1. I8Mo3 (P21/c, monoclinic): r2SCAN+rVV10 bulk modulus K 14 GPa
2. PdPt6Sc (P4/mmm, tetragonal): DFT-r2SCAN bulk modulus K 232 GPa
3. Ti6CoSb2 (P-62m): DFT-r2SCAN bulk modulus K 123 GPa
4. GaGeRh (Ima2, orthorhombic): DFT-r2SCAN bulk modulus K 146 GPa
5. CuSiO3 (copper metasilicate) (P-1, triclinic): r2SCAN+U+rVV10 bulk modulus K 89 GPa
6. Ga2AlPSb2 (P3m1): DFT-PBEsol bulk modulus K 61 GPa
7. As3Ti5 (Pnma, orthorhombic): DFT-r2SCAN bulk modulus K 144 GPa
8. MgOPb3 (Pm-3m, cubic): MACE-MPA-0 (machine-learned potential) bulk modulus K 56 GPa
9. NbTe4V (P2/m, monoclinic): r2SCAN+rVV10 bulk modulus K 31 GPa
10. CSi7 (P-43m, cubic): DFT-r2SCAN bulk modulus K 113 GPa
11. CsGdMnSe3 (Cmcm, orthorhombic): r2SCAN+rVV10 bulk modulus K 27 GPa
12. CuLiS (F-43m, cubic): PET-OMat-S (machine-learned potential) bulk modulus K 75 GPa
13. TiCo2Al (P4/mmm): DFT-PBEsol bulk modulus K 196 GPa
14. Pr2(C2O4)3·6H2O (P-1, triclinic): r2SCAN+rVV10 bulk modulus K 33 GPa
15. CuMg2Y2 (Ibam, orthorhombic): PET-OMat-S (machine-learned potential) bulk modulus K 43 GPa
16. S6SrTa2 (P-31m, trigonal): DFT-PBEsol bulk modulus K 44 GPa
17. Mn(H2PO4)2·4H2O (P-1): r2SCAN+U+rVV10 bulk modulus K 34 GPa
18. IrZnZr2 (P21/m, monoclinic): DFT-r2SCAN bulk modulus K 136 GPa
19. MgGeO3 (C2/m): DFT-r2SCAN bulk modulus K 133 GPa; vs experiment: MgGeO3 (ilmenite structure, R-3): bulk modulus 187 GPa (isothermal, pressure derivative assumed 4, static compression)
20. Ca2MgPd3Si4 (P-4m2): DFT-r2SCAN bulk modulus K 99 GPa
21. Cd2HfZn3 (P4/mmm, tetragonal): DFT-PBEsol bulk modulus K 88 GPa
22. YZn2Al (Cmcm): DFT-r2SCAN bulk modulus K 77 GPa
23. MgS2 (Pa-3, cubic): DFT-r2SCAN bulk modulus K 66 GPa
24. C13H14O5 (P21, monoclinic): r2SCAN+rVV10 bulk modulus K 15 GPa